In experiments on undoped LaGaO3 (orthorhombic perovskite, Pnma), the band gap is 4.4 eV. With r²SCAN, we obtain for the P_O defect (site 2 of 2) in orthorhombic LaGaO3 (space group Pnma) (1 in 24) (remark: doubtful: the cells may differ in a second way, such as a distortion that only some of them made, so their differences needn't come from the stated change) a calculated largest energy gap near the Fermi level of 1.873 eV and a calculated HOMO-LUMO energy gap ΔEHL of 0.859 eV. Calculations on K2NiF4-type Ca2SiO4 with B1WC yield a calculated largest energy gap near the Fermi level of 5.830 eV and a calculated HOMO-LUMO energy gap ΔEHL of 5.830 eV. With GW (G₀W₀@PBEsol), we obtain for InAl4P4As (space group R3m) a calculated largest energy gap near the Fermi level of 1.632 eV and a calculated HOMO-LUMO energy gap ΔEHL of 1.632 eV. With HSE06, we obtain for a 2D sheet of HfTaS3Se a calculated largest energy gap near the Fermi level of 0.436 eV and a calculated HOMO-LUMO energy gap ΔEHL of 0.000 eV. Calculations on In3AlSb4 (space group Pm) with HSE06 yield a calculated largest energy gap near the Fermi level of 0.652 eV and a calculated HOMO-LUMO energy gap ΔEHL of 0.652 eV. Calculations on Pb substituting for Ca in cubic CaSiO3 perovskite (space group Pm-3m) (25% Pb) with HSE06 yield a calculated largest energy gap near the Fermi level of 5.090 eV and a calculated HOMO-LUMO energy gap ΔEHL of 5.090 eV. With r2SCAN0, we obtain for P2S5 (space group C2/c) a calculated largest energy gap near the Fermi level of 3.408 eV and a calculated HOMO-LUMO energy gap ΔEHL of 3.408 eV. Calculations on Mo4S3Se2Te3 (space group Pm) with PBEsol yield a calculated largest energy gap near the Fermi level of 0.676 eV and a calculated HOMO-LUMO energy gap ΔEHL of 0.676 eV.